Computed values

Within r2SCAN+rVV10, NaAgPo (space group P4/nmm) is found to have a number of electrons in occupied 4d states per Ag atom of 9.9, a mean energy of the filled silver 4d states measured from the valence band edge of -4.36 eV, a number of electrons in occupied 6p states per Po atom of 5.0 and a mean energy of the filled polonium 6p states measured from the valence band edge of -2.38 eV.
BaCo(PO4)F (space group P212121) was studied in r2SCAN+U, where its number of electrons in occupied 5p states per Ba atom equals 6.0, its mean energy of the filled barium 5p states measured from the valence band edge equals -10.77 eV, its number of electrons in occupied 3d states per Co atom equals 7.2, its mean energy of the filled cobalt 3d states measured from the valence band edge equals -2.44 eV, its number of electrons in occupied 3p states per P atom equals 1.1 and its mean energy of the filled phosphorus 3p states measured from the valence band edge equals -5.55 eV.
Within r2SCAN, LaIr₂SnSb (space group P4/nmm) is found to have a number of electrons in occupied 5p states per Sb atom of 3.2 and an occupied Sb 5p band center relative to the Fermi level of -4.39 eV.
CaTiF₆ (space group R-3) was studied in r2SCAN, where its number of electrons in occupied 3d states per Ti atom equals 1.7, its mean energy of the filled titanium 3d states measured from the valence band edge equals -2.39 eV, its number of electrons in occupied 2p states per F atom equals 5.6 and its mean energy of the filled fluorine 2p states measured from the valence band edge equals -1.18 eV.
Rb₂PaCl₇ (space group C2/c) was studied in r2SCAN+rVV10, where its number of electrons in occupied 4p states per Rb atom equals 6.0, its mean energy of the filled rubidium 4p states measured from the valence band edge equals -8.79 eV, its number of electrons in occupied 6d states per Pa atom equals 2.5, its number of electrons in occupied 5f states per Pa atom equals 1.5, its mean energy of the filled protactinium 5f states measured from the valence band edge equals -1.49 eV and its number of electrons in occupied 3p states per Cl atom equals 5.4.
Within r2SCAN+rVV10, C6N3S2F8 (space group P-1) is found to have a number of electrons in occupied 2p states per F atom of 5.1 and a mean energy of the filled fluorine 2p states measured from the valence band edge of -7.53 eV.
Within r2SCAN, La2Ni4Al5 (space group Fmmm) is found to have a number of electrons in occupied 3p states per Al atom of 2.3 and an occupied Al 3p band center relative to the Fermi level of -3.14 eV.
Ce₂NbWN₆ (space group P2₁/c) was studied in r2SCAN, where its number of electrons in occupied 5d states per Ce atom equals 1.5, its occupied Ce 5d band center relative to the Fermi level equals -4.18 eV, its number of electrons in occupied 4f states per Ce atom equals 1.0, its occupied Ce 4f band center relative to the Fermi level equals -1.94 eV, its number of electrons in occupied 4d states per Nb atom equals 2.8 and its occupied Nb 4d band center relative to the Fermi level equals -4.50 eV.